Computed values

Task: estimate the r2SCAN+rVV10 result for KTl2InCl4 [Imm2].
Answer: volume of the unit cell 437.0 Å³ and number of atoms in the cell 16

Q: What does r2SCAN meta-GGA give for LuScPd2 [Immm]?
A: The unit cell volume is 151.4 Å³ and the number of formula units Z is 2.

Task: estimate the DFT (PBEsol) result for La2SnSe5 [Pbam].
Answer: volume of the conventional unit cell 396.5 Å³, number of atoms in the cell 16 and volume per atom 24.78 Å³

Task: estimate the PET-OMAD-S (machine-learned potential) result for YSc4Pd5 [P4/mmm].
Answer: volume of the unit cell (10 atoms) 180.4 Å³

Q: What does r2SCAN meta-GGA give for CaSnS3 [R-3]?
A: The unit cell volume (hexagonal axes) is 720.3 Å³ and the number of atoms in the cell is 30.

Q: What does r2SCAN+D3(BJ) give for CCl3F [Pnma]?
A: The unit cell volume (Z = 4) is 449.5 Å³ and the volume per atom is 22.48 Å³.

Task: estimate the DFT (PBE) result for SnSi5Ge5C [Cm].
Answer: unit cell volume (24 atoms) 503.6 Å³

Q: What does MACE-MPA-0 (machine-learned potential) give for MnP-type iridium monosilicide?
A: The unit cell volume is 115.2 Å³ and the number of atoms in the cell is 8.

Q: What does DFT (PBE) give for Li2ZnCdP2 [P-4m2]?
A: The conventional cell volume (6 atoms) is 104.9 Å³.

Task: estimate the PET-MAD-S 1.6 (machine-learned potential) result for CdGaSbTe [R3m].
Answer: cell volume (hexagonal axes) 384.2 Å³ and number of atoms in the cell 12

Q: What does r2SCAN meta-GGA give for gittinsite (CaZrSi2O7)?
A: The unit-cell volume (Z = 2) is 273.2 Å³.

Q: What does r2SCAN+rVV10 give for RhSbSe [P2_13]?
A: The unit cell volume (Z = 4) is 238.3 Å³.

Q: What does r2SCAN meta-GGA give for CeTl [Pm-3m]?
A: The cell volume (Z = 1) is 59.98 Å³.

Task: estimate the r2SCAN meta-GGA result for GeN [Cmc2_1].
Answer: volume of the unit cell (16 atoms) 237.8 Å³

Q: What does r2SCAN+SOC give for A15 Mo3Ga [Pm-3n]?
A: The unit cell volume (8 atoms) is 120.5 Å³.

Q: What does r2SCAN meta-GGA give for Li3LaAs2 [P-3m1]?
A: The volume of the unit cell is 115.6 Å³ and the number of atoms in the cell is 6.

Task: estimate the r2SCAN meta-GGA result for chalcopyrite-type zinc tin antimonide.
Answer: unit cell volume 504.6 Å³, number of formula units Z 4 and volume per atom 31.54 Å³

Task: estimate the PET-OMat-S+D3(BJ) (machine-learned potential) result for Cu3TaSe3S [R3m].
Answer: cell volume V (hexagonal axes) 505.5 Å³ and number of atoms in the cell 24

Task: estimate the r2SCAN+rVV10 result for La4TeS3 [P6_3/mmc].
Answer: cell volume V 436.6 Å³ and number of formula units Z 2

Q: What does DFT (PBEsol) give for gamma-copper(I) iodide?
A: The cell volume (8 atoms) is 208.3 Å³ and the volume per atom is 26.04 Å³.

Task: estimate the B1WC result for cadmium sulfide [P3_121].
Answer: volume of the unit cell 130.8 Å³ and number of formula units Z 3

Task: estimate the PBEsol+U result for La3Pt2AuIn3 [P-62m].
Answer: cell volume (Z = 1) 212.1 Å³

Task: estimate the r2SCAN meta-GGA result for TiFeO3 [R3c].
Answer: unit cell volume (hexagonal axes) 307.6 Å³ and number of atoms in the cell 30

Q: What does r2SCAN meta-GGA give for Pb5SSe3Te [R3m]?
A: The cell volume (hexagonal axes) is 896.8 Å³ and the number of formula units Z is 3.

Q: What does revPBE give for NaSb [P4/mmm]?
A: The cell volume V (2 atoms) is 55.52 Å³ and the volume per atom is 27.76 Å³.

Task: estimate the PET-OMat-S (machine-learned potential) result for PdNiGeSi [Pmn2_1].
Answer: volume of the conventional unit cell (8 atoms) 115.3 Å³ and volume per atom 14.41 Å³

Q: What does r2SCAN+rVV10 give for CuAsTe [Pnma]?
A: The volume of the unit cell (12 atoms) is 291.8 Å³.

Q: What does r2SCAN+U give for Co2V3O8 [R-3]?
A: The conventional cell volume (hexagonal axes) is 425.5 Å³ and the number of formula units Z is 3.

Q: What does TM give for AlB2-type chromium diboride?
A: The conventional cell volume is 22.76 Å³ and the number of formula units Z is 1.

Q: What does AM05 give for TiGe [P6_3/mmc]?
A: The cell volume V (Z = 2) is 69.24 Å³.

Task: estimate the DFT (PBEsol) result for V6RhCo [Pm-3].
Answer: cell volume (8 atoms) 101.1 Å³

Task: estimate the PET-OMAD-S (machine-learned potential) result for K2InScI6 [R3].
Answer: cell volume (hexagonal axes) 1270 Å³ and number of formula units Z 3